First-principles data

According to DFT (r2SCAN), AgPd3O6 (space group Cmmm) has a wavelength of the dip in reflectivity of 600 nm and a R at the reflectance dip of 42 %.